DFT (PBE) predicts that TlCdBr3 (space group Pnma, No. 62) has a magnetic moment per formula unit of 0.00 μB.
r2SCAN meta-GGA gives La2Rh6P (space group Fm-3m, No. 225) (remark: the magnetic order is undecided) a magnetic moment of 0.80 μB per formula unit.
HSE06 hybrid DFT gives RbCsCuBr4 (space group I-4m2) (remark: another spin order may be lower) a net moment of 1.00 μB/formula unit.
SCAN gives Bi2Rh2O7 (space group Fd-3m) (remark: the magnetic order is undecided) a total magnetic moment per formula unit of 0.42 μB.
DFT (PBEsol) predicts that Mn2Rh3Ge (space group P-3m1, No. 164) has a magnetic moment per formula unit of 8.95 μB.
DFT (PBE) gives LiBa2Bi3 (space group I4mm, No. 107) a net magnetic moment of 0.00 μB per formula unit.
r2SCAN meta-GGA predicts that Rb2Mo2O7 (space group P-3m1) has a net magnetic moment of 0.00 μB/formula unit.
rVV10 predicts that WVS2Te2 (space group P3m1, No. 156) (remark: another spin order may be lower) has a magnetic moment of 0.80 μB per formula unit.